Calculated properties

hexagonal hafnium chromium silicide (HfCrSi) (space group P-62m, hexagonal)
functional: r²SCAN
interband ε2 (0.5 eV): 46
interband ε2 (0.75 eV): 32
interband ε2 (1 eV): 24
interband ε2 (1.25 eV): 20
interband ε2 (1.5 eV): 24
interband ε2 (2 eV): 24

tetragonal ordered Ba2Mg0.5Zn0.5 (space group P4/mmm, tetragonal)
functional: r²SCAN
interband ε2 (0.5 eV): 43
interband ε2 (0.75 eV): 28
interband ε2 (1 eV): 24
interband ε2 (1.25 eV): 21
interband ε2 (1.5 eV): 17
interband ε2 (2 eV): 7.3

orthorhombic Mg-Pd compound Mg3Pd (space group Pmmn, orthorhombic)
functional: r²SCAN
interband ε2 (0.5 eV): 78
interband ε2 (0.75 eV): 68
interband ε2 (1 eV): 32
interband ε2 (1.25 eV): 17
interband ε2 (1.5 eV): 12
interband ε2 (2 eV): 14

cubic Y-Co-Ir compound Y2CoIr (space group Fm-3m, cubic)
functional: r²SCAN
interband ε2 (0.5 eV): 32
interband ε2 (0.75 eV): 31
interband ε2 (1 eV): 28
interband ε2 (1.25 eV): 21
interband ε2 (1.5 eV): 18
interband ε2 (2 eV): 23

rhombohedral cobalt gold germanide (Co2AuGe4) (space group R-3m, rhombohedral)
functional: r²SCAN
interband ε2 (3 eV): 14
interband ε2 (5 eV): 11

orthorhombic magnesium rhodium silicide (MgRhSi3) (space group Imm2, orthorhombic)
functional: r²SCAN
interband ε2 (3 eV): 15
interband ε2 (5 eV): 12

Th4GeAsTe2 (space group P2/m)
functional: r2SCAN+rVV10
interband ε2 (3 eV): 8.0
interband ε2 (5 eV): 12

orthorhombic Mg-Au compound Mg2Au3 (space group Fdd2, orthorhombic)
functional: r²SCAN
interband ε2 (0.5 eV): 64
interband ε2 (0.75 eV): 46
interband ε2 (1 eV): 43
interband ε2 (1.25 eV): 52
interband ε2 (1.5 eV): 33
interband ε2 (2 eV): 20

CrB4 (space group Immm)
functional: r²SCAN
interband ε2 (3 eV): 23
interband ε2 (5 eV): 10

hexagonal hafnium osmium germanide (HfOsGe) (space group P-62m, hexagonal)
functional: r²SCAN
interband ε2 (3 eV): 20
interband ε2 (5 eV): 11

monoclinic yttrium tin bismuth telluride (Y6Sn2BiTe3) (space group C2/m, monoclinic)
functional: r2SCAN+rVV10
interband ε2 (3 eV): 9.4
interband ε2 (5 eV): 8.7

monoclinic Ca-Pt-Ga compound Ca3Pt4Ga7 (space group C2/m, monoclinic)
functional: r²SCAN
interband ε2 (3 eV): 9.0
interband ε2 (5 eV): 6.3